crystal	space group	method	magnetisation [T]	spin polarisation at Fermi level [%]
barium iridium oxide (Ba₄Ir₂O₉)	No. 164	r2SCAN	0.20	-100